GGA-PBEsol predicts that Ti2TaMoSi4 (Pmm2) has a volume of the conventional unit cell of 117.5 Å³ and a number of atoms in the cell of 8. r²SCAN predicts that Ba3WO6 (R-3) has a volume of the conventional unit cell (hexagonal axes) of 509.1 Å³ and a number of formula units Z of 3. r2SCAN+rVV10 predicts that Tl2(IO3)I (P-1) has a volume of the conventional unit cell of 328.6 Å³ and a number of atoms in the cell of 14. r2SCAN+rVV10 predicts that AgTe (Pnma) has a volume of the conventional unit cell (32 atoms) of 828.2 Å³. BEEF-vdW gives CaLa2Ga3 (P4/mmm) a volume of the conventional unit cell of 159.7 Å³ and a number of formula units Z of 1. HSE06 gives Ga4GeAs2Se (I-42m) a volume of the conventional unit cell (16 atoms) of 375.6 Å³. HSE06 gives LuSi (Cmcm) a volume of the conventional unit cell of 160.7 Å³ and a number of atoms in the cell of 8. MACE-MPA-0 (machine-learned potential) predicts that Na2AgAl3O6 (C2/c) has a volume of the conventional unit cell (Z = 4) of 493.0 Å³. Stillinger-Weber (force field) gives wurtzite CdTe (P63mc) a volume of the conventional unit cell of 135.9 Å³ and a number of formula units Z of 2. PET-OMat-S (machine-learned potential) predicts that SrZn2Ag (P4/mmm) has a volume of the conventional unit cell of 90.26 Å³ and a number of atoms in the cell of 4. PET-MAD-S 1.6+D3(BJ) (machine-learned potential) predicts that Sb4S3SeTe2 (R3m) has a volume of the conventional unit cell (hexagonal axes) of 818.2 Å³ and a number of formula units Z of 3. r²SCAN gives Mg4CdS5 (I-4m2) a volume of the conventional unit cell of 464.1 Å³ and a number of formula units Z of 2. HSE06 gives Al5NAs4 (Imm2) a volume of the conventional unit cell of 394.7 Å³, a number of atoms in the cell of 20 and a volume per atom of 19.74 Å³. r²SCAN gives Ir2CuAl4 (R-3m) a volume of the conventional unit cell (hexagonal axes) of 306.7 Å³, a number of formula units Z of 3 and a volume per atom of 14.61 Å³. r2SCAN+rVV10 predicts that K47Mg8Hg2I63 (Pmm2) has a volume of the conventional unit cell of 5345 Å³ and a number of formula units Z of 1. revPBE+D3(BJ) gives MgAgHgSn (F-43m) a volume of the conventional unit cell of 332.4 Å³, a number of formula units Z of 4 and a volume per atom of 20.77 Å³.